{"formula": "Li2Ga2Te3", "sg": "#12", "xc": "r²SCAN+D4", "net magnetic moment [μB/formula unit]": 0.00}
{"formula": "Rb2Cu2ZrS4", "sg": "#12", "xc": "HSE06", "net magnetic moment [μB/formula unit]": 0.00}
{"formula": "Y3Mg2Zr2", "sg": "#65", "xc": "r²SCAN", "net magnetic moment [μB/formula unit]": 0.00}
{"formula": "La2Mo3O12", "sg": "#15", "xc": "HSE06", "net magnetic moment [μB/formula unit]": 0.00}
{"formula": "Ti8NiZn3", "sg": "#123", "xc": "r²SCAN", "net magnetic moment [μB/formula unit]": 0.00}
{"formula": "K2NaV3F12", "sg": "#166", "xc": "r²SCAN", "remark": "another spin order may be lower", "net magnetic moment [μB/formula unit]": 5.99}
{"formula": "Dy2MgO2Cl4", "sg": "#166", "xc": "r²SCAN+rVV10", "remark": "4f moments left out", "net magnetic moment [μB/formula unit]": 0.00}
{"formula": "Pd3Ga2Al3Si", "sg": "Imm2", "xc": "r²SCAN", "net magnetic moment [μB/formula unit]": 0.00}
{"formula": "Fe3Se4", "sg": "#227", "xc": "optPBE-vdW", "remark": "not the ground state", "net magnetic moment [μB/formula unit]": 5.15}
{"formula": "Ba2AgTaO5", "sg": "#63", "xc": "r²SCAN", "net magnetic moment [μB/formula unit]": 0.00}
{"formula": "CaMn2As2", "sg": "P-3m1", "xc": "PBE", "net magnetic moment [μB/formula unit]": 0.00}
{"formula": "DyCsSe2", "sg": "#166", "xc": "HSE06", "remark": "other calculations of this phase find no net moment", "net magnetic moment [μB/formula unit]": 5.0}